DFT results

r2SCAN meta-GGA predicts that LaNi2In2 (C2/m, No. 12) has a volume of 20.5 Å^3/atom.